Calculated properties

r2SCAN gives tetragonal Ti5FeSb2 (I4/mcm) (remark: the magnetic order is undecided) a total spin moment per formula unit of 2.46 μB. HSE12s gives MnIrCoPb (F-43m) (remark: another spin order may be lower) a net magnetic moment of 6.01 μB per formula unit. r2SCAN predicts that tetragonal disilicon dinitride oxide (P4_2/m) has a net magnetic moment of 0.00 μB per formula unit. r2SCAN gives cubic SRO (Pm-3m) a net moment per formula unit of 2.06 μB. r2SCAN predicts that MnFe2S4 (Fd-3m) has a total spin moment of 4.98 μB per formula unit. r2SCAN+rVV10 gives PuBr3·6H2O (P2/c) a magnetic moment per formula unit of 5.00 μB. LDA predicts that cubic lanthanum orthoferrite (Pm-3m) (remark: another spin order may be lower) has a total spin moment per formula unit of 2.63 μB. r2SCAN predicts that monoclinic BaRh2SiS6 (P2_1/c) has a total magnetic moment of 0.00 μB/formula unit. r2SCAN gives monoclinic Pd8Pt2Ga (C2/m) a magnetic moment per formula unit of 0.00 μB. r2SCAN+U gives cubic Sr2FePaO6 (Fm-3m) a total magnetic moment of 0.00 μB/formula unit. r2SCAN+rVV10 predicts that orthorhombic In5Ge5Si5AsP4 (Pmn2_1) has a magnetic moment of 0.00 μB/formula unit. r2SCAN+rVV10 predicts that tetragonal Pd4Cu2AgH3 (I4mm) has a magnetic moment of 0.00 μB/formula unit. PBEsol gives cubic ZrCo4Cu (F-43m) a total magnetic moment per formula unit of 4.14 μB. AM05 gives rhombohedral dichromium triselenide (R-3c) a magnetic moment of 6.0 μB/formula unit. BEEF-vdW gives BaMnO3 (P63mc) (remark: in its own antiferromagnetic order) a magnetic moment of 0.00 μB per formula unit. PBEsol predicts that emplectite BiCuS2 has a magnetic moment of 0.00 μB/formula unit. r2SCAN+U predicts that monoclinic V5O12 (P2_1/c) (remark: the magnetic order is undecided) has a magnetic moment per formula unit of 1.00 μB. LDA (VWN) predicts that orthorhombic Mn3FeZn2Al2 (Fmmm) (remark: another spin order may be lower) has a total spin moment per formula unit of 9.35 μB. r2SCAN+rVV10 gives orthorhombic Mn5FeSn2 (Amm2) (remark: another spin order may be lower) a net magnetic moment per formula unit of 21.24 μB. r2SCAN predicts that monoclinic Gd2Mo2C3 (C2/m) has a magnetic moment of 0.00 μB/formula unit. r2SCAN gives NiZr2N2 (I4/mmm) a magnetic moment of 0.00 μB per formula unit. r2SCAN predicts that orthorhombic LiSbS2 (Fdd2) has a total magnetic moment of 0.00 μB/formula unit. PBEsol predicts that orthorhombic Mn3Co5 (Pmm2) (remark: another spin order may be lower) has a magnetic moment of 1.75 μB/formula unit. r2SCAN+rVV10 gives cubic Cs2AgCoBr6 (Fm-3m) a total magnetic moment per formula unit of 0.00 μB.